First-principles data

KGdI₄ (P2/m) by PBEsol, at the ground state's structure → Ce(III) 5d level depth below E_C (est.) 0.81 eV
NaLi₃CaGd₄Mg₃Si₄O₁₆F₈ (C2) by r²SCAN+U, at the ground state's structure → Ce(III) 5d level depth below E_C (est.) 0.72 eV
cubic YHO (F4̄3m) by r²SCAN+U, at the ground state's structure → Ce(III) 5d level depth below E_C (est.) 0.63 eV